Calculated properties

Crystal; Space group; Functional; Result; measured
NiIr2Zn; Cm, no. 8; DFT (r2SCAN); "convex hull distance ΔE_hull 44 meV/atom; cohesive energy Ec 5.18 eV atom⁻¹; DOS at EF 0.62 per eV per atom; unenhanced Sommerfeld coefficient γ 5.88 mJ/(mol K²); crystal density 16.03 g/cm3; ΔHf (incl. SOC) -0.092 eV atom⁻¹"; -
BaAuSe2; P4mm, no. 99; r²SCAN+rVV10; "convex hull distance ΔE_hull 67 meV/atom; cohesive energy Ec 4.04 eV atom⁻¹; DOS at EF 0.18 per eV per atom; unenhanced Sommerfeld coefficient γ 1.68 mJ/(mol K²); crystal density 7.20 g/cm3; ΔHf (incl. SOC) -1.167 eV atom⁻¹"; -
TiSb; Cmcm; DFT (r2SCAN); "convex hull distance ΔE_hull 32 meV/atom; cohesive energy Ec 4.15 eV atom⁻¹; DOS at EF 0.57 per eV per atom; unenhanced Sommerfeld coefficient γ 2.68 mJ/(mol K²); crystal density 6.91 g/cm3; ΔHf (incl. SOC) -0.534 eV atom⁻¹"; TiSb (P63/mmc): formation enthalpy = -140.6 kJ/mol (combustion calorimetry)
HfZnIn; P6_3/mmc, no. 194; DFT (r2SCAN); "convex hull distance ΔE_hull 50 meV/atom; cohesive energy Ec 3.63 eV atom⁻¹; DOS at EF 0.31 per eV per atom; unenhanced Sommerfeld coefficient γ 2.19 mJ/(mol K²); crystal density 10.47 g/cm3; ΔHf (incl. SOC) -0.223 eV atom⁻¹"; -
ScNi3Ge2; P6/mmm, no. 191; DFT (r2SCAN); "convex hull distance ΔE_hull 99 meV/atom; cohesive energy Ec 4.77 eV atom⁻¹; DOS at EF 0.57 per eV per atom; unenhanced Sommerfeld coefficient γ 8.04 mJ/(mol K²); crystal density 7.31 g/cm3"; -
monoclinic CoGe; C2/m; DFT (r2SCAN); "convex hull distance ΔE_hull 58 meV/atom; cohesive energy Ec 4.35 eV atom⁻¹; DOS at EF 0.48 per eV per atom; unenhanced Sommerfeld coefficient γ 2.26 mJ/(mol K²); crystal density 8.42 g/cm3"; density = 8.24 g/cm³ (Ni3Sn4 type, pycnometric)
HfCoPdAl; F-43m; DFT (r2SCAN); "convex hull distance ΔE_hull 33 meV/atom; cohesive energy Ec 5.36 eV atom⁻¹; DOS at EF 0.35 per eV per atom; unenhanced Sommerfeld coefficient γ 3.28 mJ/(mol K²); crystal density 10.11 g/cm3; ΔHf (incl. SOC) -0.663 eV atom⁻¹"; -
HfRhAu; P4/nmm, no. 129; DFT (r2SCAN); "convex hull distance ΔE_hull 53 meV/atom; cohesive energy Ec 5.80 eV atom⁻¹; DOS at EF 0.51 per eV per atom; unenhanced Sommerfeld coefficient γ 3.60 mJ/(mol K²); crystal density 15.27 g/cm3; ΔHf (incl. SOC) -0.740 eV atom⁻¹"; -
ScTiGe; P-62m, no. 189; DFT (r2SCAN); "convex hull distance ΔE_hull 84 meV/atom; cohesive energy Ec 4.91 eV atom⁻¹; DOS at EF 0.55 per eV per atom; unenhanced Sommerfeld coefficient γ 3.90 mJ/(mol K²); crystal density 4.92 g/cm3"; -
Ta4MnPt5; P4/mmm; DFT (r2SCAN); "convex hull distance ΔE_hull 3 meV/atom; cohesive energy Ec 7.05 eV atom⁻¹; DOS at EF 0.35 per eV per atom; unenhanced Sommerfeld coefficient γ 8.2 mJ/(mol K²); crystal density 18.37 g/cm3; ΔHf (incl. SOC) -0.695 eV atom⁻¹"; -
CaTeS2Br; P2_1/m, no. 11; r²SCAN+rVV10; "convex hull distance ΔE_hull 100 meV/atom; cohesive energy Ec 3.56 eV atom⁻¹; DOS at EF 0.08 per eV per atom; unenhanced Sommerfeld coefficient γ 0.95 mJ/(mol K²); crystal density 2.98 g/cm3; ΔHf (incl. SOC) -1.083 eV atom⁻¹"; -
V4W3Rh; Pmmm; DFT (r2SCAN); "convex hull distance ΔE_hull 51 meV/atom; cohesive energy Ec 6.18 eV atom⁻¹; DOS at EF 0.63 per eV per atom; unenhanced Sommerfeld coefficient γ 11.92 mJ/(mol K²); crystal density 12.55 g/cm3; ΔHf (incl. SOC) -0.169 eV atom⁻¹"; -
Ni2CuSn; Pmmn, no. 59; DFT (r2SCAN); "convex hull distance ΔE_hull 32 meV/atom; cohesive energy Ec 4.22 eV atom⁻¹; DOS at EF 0.51 per eV per atom; unenhanced Sommerfeld coefficient γ 4.76 mJ/(mol K²); crystal density 9.63 g/cm3; ΔHf (incl. SOC) -0.101 eV atom⁻¹"; -
HfFe2P2; P-3m1; DFT (r2SCAN); "convex hull distance ΔE_hull 58 meV/atom; cohesive energy Ec 5.22 eV atom⁻¹; DOS at EF 0.56 per eV per atom; unenhanced Sommerfeld coefficient γ 6.65 mJ/(mol K²); crystal density 8.09 g/cm3; ΔHf (incl. SOC) -0.727 eV atom⁻¹"; -
Cu2Zn; Cmmm, no. 65; DFT (r2SCAN); "convex hull distance ΔE_hull 4 meV/atom; cohesive energy Ec 3.17 eV atom⁻¹; DOS at EF 0.26 per eV per atom; unenhanced Sommerfeld coefficient γ 1.83 mJ/(mol K²); crystal density 8.81 g/cm3"; -
Co6BP; C2, no. 5; DFT (r2SCAN); "convex hull distance ΔE_hull 72 meV/atom; cohesive energy Ec 4.91 eV atom⁻¹; DOS at EF 0.58 per eV per atom; unenhanced Sommerfeld coefficient γ 11.04 mJ/(mol K²); crystal density 8.28 g/cm3"; -
Sr4In3Ge; Pmm2; DFT (r2SCAN); "convex hull distance ΔE_hull 22 meV/atom; cohesive energy Ec 2.88 eV atom⁻¹; DOS at EF 0.27 per eV per atom; unenhanced Sommerfeld coefficient γ 5.12 mJ/(mol K²); crystal density 4.65 g/cm3"; -
BaRhIrSn2; P4/nmm; DFT (r2SCAN); "convex hull distance ΔE_hull 3 meV/atom; cohesive energy Ec 4.80 eV atom⁻¹; DOS at EF 0.70 per eV per atom; unenhanced Sommerfeld coefficient γ 8.20 mJ/(mol K²); crystal density 9.54 g/cm3; ΔHf (incl. SOC) -0.570 eV atom⁻¹"; -
Ba8Pt3Ag; R-3m; r²SCAN+rVV10; "convex hull distance ΔE_hull 25 meV/atom; cohesive energy Ec 3.81 eV atom⁻¹; DOS at EF 0.73 per eV per atom; unenhanced Sommerfeld coefficient γ 20.5 mJ/(mol K²); crystal density 5.48 g/cm3; ΔHf (incl. SOC) -0.492 eV atom⁻¹"; -
La5PdGe2; Pbam, no. 55; DFT (r2SCAN); "convex hull distance ΔE_hull 22 meV/atom; cohesive energy Ec 4.71 eV atom⁻¹; DOS at EF 0.63 per eV per atom; unenhanced Sommerfeld coefficient γ 11.92 mJ/(mol K²); crystal density 6.61 g/cm3"; -
Ca3YMn4O12; Pm, no. 6; r²SCAN+U; "convex hull distance ΔE_hull 2 meV/atom; DOS at EF 0.11 per eV per atom; unenhanced Sommerfeld coefficient γ 5.4 mJ/(mol K²); crystal density 4.87 g/cm3"; -
Yb2Pd3Ga9; C2/c; DFT (r2SCAN); "convex hull distance ΔE_hull 0.0 meV/atom; cohesive energy Ec 3.62 eV atom⁻¹; DOS at EF 0.19 per eV per atom; unenhanced Sommerfeld coefficient γ 6.4 mJ/(mol K²); crystal density 9.09 g/cm3; ΔHf (incl. SOC) -0.630 eV atom⁻¹"; -
V5Ru6Zn; Cmmm, no. 65; DFT (r2SCAN); "convex hull distance ΔE_hull 14 meV/atom; cohesive energy Ec 5.56 eV atom⁻¹; DOS at EF 0.70 per eV per atom; unenhanced Sommerfeld coefficient γ 19.9 mJ/(mol K²); crystal density 9.63 g/cm3"; -
ScZrGa3; Cmcm; DFT (r2SCAN); "convex hull distance ΔE_hull 46 meV/atom; cohesive energy Ec 4.28 eV atom⁻¹; DOS at EF 0.45 per eV per atom; unenhanced Sommerfeld coefficient γ 5.25 mJ/(mol K²); crystal density 6.30 g/cm3"; -
AuGaSn; F-43m; DFT (r2SCAN); "convex hull distance ΔE_hull 51 meV/atom; cohesive energy Ec 3.29 eV atom⁻¹; DOS at EF 0.30 per eV per atom; unenhanced Sommerfeld coefficient γ 2.13 mJ/(mol K²); crystal density 9.66 g/cm3; ΔHf (incl. SOC) -0.131 eV atom⁻¹"; -
Mg7Ga; P-6m2, no. 187; DFT (r2SCAN); "convex hull distance ΔE_hull 37 meV/atom; cohesive energy Ec 1.88 eV atom⁻¹; DOS at EF 0.35 per eV per atom; unenhanced Sommerfeld coefficient γ 6.56 mJ/(mol K²); crystal density 2.33 g/cm3"; -
YSi2; C2/m; DFT (r2SCAN); "convex hull distance ΔE_hull 56 meV/atom; cohesive energy Ec 5.07 eV atom⁻¹; DOS at EF 0.18 per eV per atom; unenhanced Sommerfeld coefficient γ 1.29 mJ/(mol K²); crystal density 4.06 g/cm3"; YSi2 (α): density = 4.52 g/cm³ (X-ray)
V5W4Mn; P4/mmm, no. 123; DFT (r2SCAN); "convex hull distance ΔE_hull 26 meV/atom; cohesive energy Ec 5.93 eV atom⁻¹; DOS at EF 0.66 per eV per atom; unenhanced Sommerfeld coefficient γ 15.5 mJ/(mol K²); crystal density 12.2 g/cm3; ΔHf (incl. SOC) -0.077 eV atom⁻¹"; -
TiNb4S8; P6_3/mmc, no. 194; DFT (r2SCAN); "convex hull distance ΔE_hull 0.0 meV/atom; cohesive energy Ec 5.58 eV atom⁻¹; DOS at EF 0.22 per eV per atom; unenhanced Sommerfeld coefficient γ 6.9 mJ/(mol K²); crystal density 4.71 g/cm3"; -
La6BiS4; Cmcm, no. 63; r²SCAN+rVV10; "convex hull distance ΔE_hull 45 meV/atom; cohesive energy Ec 5.66 eV atom⁻¹; DOS at EF 0.67 per eV per atom; unenhanced Sommerfeld coefficient γ 17.5 mJ/(mol K²); crystal density 6.26 g/cm3; ΔHf (incl. SOC) -1.999 eV atom⁻¹"; -
Sr12MgZn5; Immm, no. 71; DFT (r2SCAN); "convex hull distance ΔE_hull 25 meV/atom; cohesive energy Ec 1.80 eV atom⁻¹; DOS at EF 0.78 per eV per atom; unenhanced Sommerfeld coefficient γ 33.3 mJ/(mol K²); crystal density 3.26 g/cm3"; -
LaMg3In2; C2/m, no. 12; DFT (r2SCAN); "convex hull distance ΔE_hull 27 meV/atom; cohesive energy Ec 2.67 eV atom⁻¹; DOS at EF 0.38 per eV per atom; unenhanced Sommerfeld coefficient γ 5.40 mJ/(mol K²); crystal density 4.77 g/cm3"; -